First-principles data

compound; symmetry; functional; remark; result
EuHg3; P63/mmc; PET-OMat-S (machine-learned potential); not the ground state; unit cell volume (8 atoms) 214.1 Å³
Ca3La2; No. 12; DFT-r2SCAN; -; "unit cell volume 409.4 Å³; number of atoms in the cell 10"
ZrNbAlC; No. 187; DFT-HSE06; -; cell volume (8 atoms) 124.9 Å³
Mo6SiAs; Pm-3; PET-MAD-S 1.6 (machine-learned potential); -; "volume of the conventional unit cell 118.7 Å³; number of atoms in the cell 8"
Mg2CdO3; No. 71; r2SCAN+rVV10; -; "cell volume V 127.3 Å³; number of atoms in the cell 12; volume per atom 10.61 Å³"
KNbO3; Pm-3m; DFT-PBE; -; "volume of the unit cell 64.90 Å³; number of formula units Z 1"
Tl4SBrF; No. 11; r2SCAN+rVV10; -; "conventional cell volume (Z = 2) 391.9 Å³; volume per atom 27.99 Å³"
KAuCdS2; No. 13; DFT-PBEsol; -; cell volume (Z = 2) 253.4 Å³
LaAg5F8; No. 119; DFT-PBEsol; -; cell volume (28 atoms) 420.3 Å³
ZrSiO4; No. 65; SevenNet-l3i5 (machine-learned potential); -; cell volume V (Z = 2) 127.9 Å³
KO2Cl; No. 63; DFT-r2SCAN; -; "volume of the conventional unit cell 285.5 Å³; number of atoms in the cell 16; volume per atom 17.85 Å³"
Al5Co2MnPtCu; No. 6; DFT-PBEsol; -; "unit cell volume (Z = 1) 123.6 Å³; volume per atom 12.36 Å³"
ClF3; No. 36; PBEsol+D3(BJ); -; "unit cell volume (Z = 4) 240.8 Å³; volume per atom 15.05 Å³"
Rb2Sr(SeO3)2; No. 166; r2SCAN+rVV10; -; "conventional cell volume (hexagonal axes) 809.8 Å³; number of atoms in the cell 33; volume per atom 24.54 Å³"
BaSO3; No. 11; DFT (LDA); -; "unit cell volume 150.5 Å³; number of atoms in the cell 10"
ZB GaAs; -; optPBE-vdW; -; volume of the conventional unit cell (Z = 4) 192.5 Å³
Cs3Ag3As2; No. 166; DFT-HSE06; -; "unit cell volume (hexagonal axes) 822.7 Å³; number of atoms in the cell 24"
monoclinic TlGaSe2; No. 15; DFT-PBEsol; -; unit cell volume (64 atoms) 1764 Å³
Cu4ZnHgSn2Se6Te2; No. 8; DFT-r2SCAN; -; "volume of the unit cell 808.4 Å³; number of atoms in the cell 32"
hcp Al; No. 194; PET-OMat-S (machine-learned potential); -; "cell volume 33.02 Å³; number of atoms in the cell 2"
Pd3Sn7Sb2; No. 156; DFT-PBE; -; "cell volume 303.0 Å³; number of atoms in the cell 12"
Y3MnAu5; No. 148; DFT-r2SCAN; -; unit cell volume (hexagonal axes, Z = 6) 1139 Å³
ZnTiI6; No. 148; DFT (LDA); -; unit-cell volume (hexagonal axes, 24 atoms) 751.2 Å³
monazite-type SrSeO4; -; PBE+D3; -; "volume of the unit cell 353.8 Å³; number of formula units Z 4; volume per atom 14.74 Å³"